Ba₅Sb₄ [Cmce], nitrogen replacing antimony (NSb), Wyckoff position 8f (0, 0.11, 0.61), at the chemical potential limit most favorable to the defect / r²SCAN+rVV10 with HSE06 band edges (remark: further charges may be stable) / formation energy E_f of the defect with charge 0 for a Fermi level at the top of the valence band 2.40 eV
Ta₂TeSe₂ [P2₁/m] / DFT (r2SCAN) / Fermi-level density of states g(E_F) in the presence of SOC 0.34 per eV per atom
C₁₈H₃₂CdN₆O₈ [C2] / r²SCAN+rVV10 / effective mass m_n* for electrons 2° away from the c axis 3.3 mₑ / effective electron mass in the b direction 19 mₑ / m_n* at 2° to the bc-plane normal 29 mₑ
O3-LiCrO₂, temp. 600 K / r²SCAN+U / third-order anharmonic force in classically sampled thermal configurations as a percent of the harmonic force 21 / Γ_4ph as a percentage of Γ_total for heat-carrying phonons 30 / wave-like tunneling share of κ_L in percent 7
TlGaO₂ [Ima2] / DFT (r2SCAN) / a-axis hole mass m_h,a 0.99 mₑ / hole effective mass along [001] 1.6 mₑ / hole eff. mass (b direction) 4.9 mₑ
NH₄Fe(SO₄)₂ [R3] / r²SCAN+U+rVV10 / conduction-band effective mass parallel to the ab plane 14 mₑ
InPSe₃S [P1] / r²SCAN+rVV10 / bulk modulus K 24 GPa
SrHgCd [P-6m2] / DFT (r2SCAN) / ε″ (interband, 3 eV) 4.3 / ε″ (interband, 5 eV) 3.7
Y₂Sc₂BiSb [I4mm] / r²SCAN+rVV10 / formation energy -0.90 eV/atom
YAgTeSe [Cmm2] / r²SCAN+rVV10 / energy above the ground-state hull 48 meV atom⁻¹ / E_coh 4.43 eV/atom / crystal density 6.30 g/cc / E_form (SOC) -1.241 eV/atom
MgCu₂SiS₂Se₂ [Fmm2] / DFT (PBEsol) (remark: without LO-TO splitting) / maximum zone-center phonon frequency (no LO-TO splitting) 462 cm⁻¹
Cr4RuIr [F-43m] / DFT (r2SCAN) / n(Cr 3d) per atom summed over filled states 5.2 / chromium 3d band centre (filled states only, Fermi level at zero) -2.51 eV / n(Ru 4d) per atom summed over filled states 7.3 / ruthenium 4d band centre (filled states only, Fermi level at zero) -2.88 eV / n(Ir 5d) per atom summed over filled states 7.8 / iridium 5d band centre (filled states only, Fermi level at zero) -3.64 eV
HfTi₂AlN [Cmcm] / DFT (r2SCAN) / formation energy -1.08 eV/atom
TaVPd10 [C2/m], on the lattice of HfTaPd10 / DFT (r2SCAN) / lowest Γ-point phonon frequency excluding acoustic modes (imaginary reported as negative) 64.50 cm⁻¹
Rb2LiRhBr6 [P-3m1], +3% uniaxial strain along [11-20] / AM05 / calculated min. direct gap 1.349 eV
LaVO₄ [P2₁/c] / DFT (r2SCAN) / band center of the strongest IR absorption 777 cm⁻¹ / highest infrared intensity among the vibrational modes 1269 km/mol / total integrated IR intensity 5420 km/mol / maximum polar LO phonon wavenumber 943 cm⁻¹
C₆H₃CsN₂O₆ [P-1], holes / r²SCAN with spin–orbit coupling (remark: The holes are so heavy that they may hop rather than move in bands, which the calculation assumes) / maximum S²σ/τ at 300 K 4.7 ×10¹⁰ W/(m K² s) / maximum S²σ/τ at 600 K 5.0 ×10¹⁰ W/(m K² s) / maximum S²σ/τ at 900 K 4.4 ×10¹⁰ W/(m K² s)
Na₃AuO [Pm-3m] / DFT (PBEsol) / bulk modulus K 34 GPa
RhSn [Pnma] / DFT (r2SCAN) / bulk modulus K 130 GPa
BaAuNiSn₂, (100) film, around 9 Å in thickness, indices relative to the ordered structure's axes, outermost Sn exchanged for In / HSE12s / E_vac − E_F 3.54 eV
ThMgSn [I4/mmm] / DFT (r2SCAN) / average interband contribution to Im(ε) in the 800–2500 nm range 22
Ba₂Zr₇O₁₆ [R-3] / DFT (r2SCAN) / lattice thermal conductivity along the a axis at 300 K from the Boltzmann transport equation with r2SCAN 4.46 W m⁻¹ K⁻¹ / b-axis κ_l at T = 300 K obtained by solving the BTE with the r²SCAN functional 4.46 W m⁻¹ K⁻¹ / lattice thermal conductivity κ_L in the c direction at 300 K from the phonon BTE with the r2SCAN functional 5.94 W m⁻¹ K⁻¹ / thermal-conductivity-weighted median phonon mean free path at 300 K from r2SCAN BTE calculations 35.7 nm / lattice contribution to the thermal conductivity at 300 K (directional average, single isotope per element, r2SCAN + BTE) 4.97 W m⁻¹ K⁻¹ / four-phonon contribution to the total scattering rate of heat-carrying phonons at 300 K (BTE, r2SCAN) 4.0 %
tetragonal SnO(001)/cubic InP(100) interface / r²SCAN+rVV10 / d_min (film–substrate) 2.39 angstrom
VZr₂NbO₈ [Cmm2] / optB88-vdW / total magnetic moment per atom 0.17 μ_B/atom
Ca3Rh(CN)3 [P63/m], at 300 K / DFT (r2SCAN) / median phonon group velocity (heat-carrying modes) 2.7 km/s
LaOSe [Cmce] / DFT (r2SCAN) / low-frequency dielectric constant 17.3
Ba₂YFeO₅ [P2₁/c] / hybrid DFT (HSE06) / max. abs. magnetic moment per Fe atom (within atomic spheres) 3.76 μ_B / max. abs. magnetic moment per O atom (within atomic spheres) 0.18 μ_B
Cs₂TiGe₃O₉ [P6₃/m] / DFT (r2SCAN) / modulus of the titanium nuclear quadrupole coupling e²Qq/h 8.10 MHz / position of the highest-frequency peak in the titanium NQR spectrum 1.74 MHz / main component V_zz of the EFG tensor at Ge 9.00 ×10²¹ V/m² / EFG asymmetry (Ge) 0.89 / modulus of the germanium nuclear quadrupole coupling e²Qq/h 42.7 MHz / position of the highest-frequency peak in the germanium NQR spectrum 6.64 MHz
Hf₂S₃ [Cc] / DFT (r2SCAN) / elastic stiffness constant C44 63.7 GPa / elastic stiffness constant C55 62.5 GPa / elastic stiffness constant C66 56.7 GPa / elastic stiffness constant C15 -1.0 GPa / elastic stiffness constant C25 -1.2 GPa / elastic stiffness constant C35 -1.3 GPa
C₃H₅AuFAs [P2₁/m] / rVV10 / average volume per atom 10.0 Å³/atom
Hf₄CO [P2/m] / MACE-MPA-0 (machine-learned potential) (remark: without LO-TO splitting) / maximum zone-center phonon frequency (no LO-TO splitting) 454 cm⁻¹
Ni₂AgIn [P4/mmm] / SevenNet-l3i5 (machine-learned potential) (remark: without LO-TO splitting) / maximum zone-center phonon frequency (no LO-TO splitting) 220 cm⁻¹